- Li₂Ca₃MgSi₂N₆ (C2/m, #12): r²SCAN b-axis hole effective mass 0.94 m_e, hole eff. mass (29° from [101]) 1.8 m_e, hole eff. mass (8° from [101̄]) 9.2 m_e
- K₂FeF₅ (Pnma, #62): r2SCAN+U magnetic moment 0.00 μ_B/atom
- orthorhombic SrCuO₂, at 2.5 GPa: HSE06 electronic density of states near the Fermi level (within about 0.2 eV) 0.128 states/eV per atom
- Mo2TiS3Se3 (R3): rVV10 mean atomic volume 20.0 A^3/atom
- BaAu₄Zn₆ (P6̄m2, #187): r²SCAN imaginary part of the interband dielectric function at 0.5 eV 96, imaginary part of the interband dielectric function at 0.75 eV 62, imaginary part of the interband dielectric function at 1 eV 52, imaginary part of the interband dielectric function at 1.25 eV 39, imaginary part of the interband dielectric function at 1.5 eV 28, imaginary part of the interband dielectric function at 2 eV 16
- Sr₂ZnAsP (Cmc2₁, #36): r2SCAN+rVV10 bulk modulus 48 GPa
- Pt₈SbP₂ (C2/m, #12): optPBE-vdW mean atomic volume 16.8 A^3/atom
- ErCdNpO₆ (P4₂nm, #102): r2SCAN shifted to the HSE06 gap refractive index perpendicular to the c axis at 589 nm 2.23, index of refraction along c at a wavelength of 589 nm 2.30
- CrB-type yttrium monosilicide (Cmcm, #63): r²SCAN max. phonon frequency 340 cm-1, mean phonon frequency 208 cm-1, Debye temperature from the mean phonon frequency 399 K, largest frequency gap in the phonon band structure 39 cm-1, zero-point energy (ZPE) 38.7 meV atom⁻¹, c_V(298 K) 0.389 J/g·K
- YZrPd₂ (Amm2, #38): r²SCAN number of 4d electrons per yttrium atom in filled states 2.0, yttrium 4d band centre (filled states only, Fermi level at zero) -2.47 eV, number of 4d electrons per zirconium atom in filled states 2.8, zirconium 4d band centre (filled states only, Fermi level at zero) -2.14 eV, number of 4d electrons per palladium atom in filled states 9.2, palladium 4d band centre (filled states only, Fermi level at zero) -3.73 eV
- SrLa₃Ni₂O₈ (Amm2, #38): r2SCAN+U modulus of rigidity 80.8 GPa, E-modulus 206 GPa, ν 0.28, crystal density 6.73 g/cm^3, inverse volume compressibility 154 GPa, universal anisotropy index A^U 0.10
- SnGe₃ (101) (P4̄m2, #115), outermost layer SnGe, subsurface Ge: r²SCAN work function Φ 4.61 eV
- MgGa₂Te₂Se₂ (P1, #1): r2SCAN+rVV10 Pugh's ductility index (B/G) 1.87, longitudinal sound velocity 3.54 km/s, shear sound velocity 1.98 km/s, average sound velocity 2.20 km/s, T_Debye 215 K, κ_ph,min 0.45 W/(m·K)
- La₃AgZn₂ (P4/mmm, #123): r²SCAN DOS(E_F) 0.89 per eV per atom
- Sr₅As₃F (I4/mcm, #140): r2SCAN+rVV10 shifted to the HSE06 gap refractive index perpendicular to the c axis at 589 nm 3.31, index of refraction along c at a wavelength of 589 nm 3.37
- LaPd₂Au₂Zn (Cmmm, #65): r²SCAN magnitude of the Pd quadrupole coupling constant 154 MHz, position of the highest-frequency peak in the palladium NQR spectrum 44.0 MHz, electric field gradient (EFG) V_zz at zinc nuclei 6.45 ×10²¹ V/m², asymmetry parameter of the electric field gradient at Zn 0.69, magnitude of the Zn quadrupole coupling constant 19.0 MHz, position of the highest-frequency peak in the zinc NQR spectrum 5.30 MHz
- BaCuN (C2/c): r²SCAN modulus of rigidity 22.6 GPa, E-modulus 60.1 GPa, ν 0.33, crystal density 5.76 g/cm^3, inverse volume compressibility 57.9 GPa, universal anisotropy index A^U 0.09
- Cs₂Te₂ (Pbam, #55), positive charge carriers (holes): HSE06 + spin-orbit coupling peak τ-scaled power factor σS²/τ at 300 K 7.8 ×10¹⁰ W/(m K² s), peak τ-scaled power factor σS²/τ at 600 K 21 ×10¹⁰ W/(m K² s), peak τ-scaled power factor σS²/τ at 900 K 30 ×10¹⁰ W/(m K² s)
- In11Sn (P6/mmm): r²SCAN Fermi-level DOS including spin-orbit effects 0.46 per eV per atom
- BaSb3 (C2/m): r²SCAN bulk modulus 29 GPa
- Y(SH)2I (P21/m): r2SCAN+rVV10 shifted to the HSE06 gap zero-frequency electronic refractive index 2.19, electronic part of the relative permittivity (ε_el) 4.78, index of refraction at 589 nm 2.27, long-wavelength birefringence 0.129, birefringence value (Δn) at λ = 589 nm 0.148, Abbe coefficient 19
- BaV6Se8 (R-3): r2SCAN + spin-orbit coupling MAE density 0.41 MJ/m³, magnetic anisotropy energy (MAE) 0.14 meV per magnetic atom
- Y₇PdS₅ (Cmcm, #63): r²SCAN plasma energy 2.64 eV, root mean square (RMS) electron velocity on the Fermi surface 3.67 ×10⁵ m/s, product of resistivity and mean free path 28.1 ×10⁻¹⁶ Ω m², minimum plasma frequency 1.76 eV, max. plasma freq. 3.39 eV, product of resistivity and electron mean free path along the most favourable axis 17.7 ×10⁻¹⁶ Ω m²
- La₃Pt₃Bi₄ (I4̄3d, #220), +1% (001) biaxial strain: PBEsol mean atomic volume 26.0 A^3/atom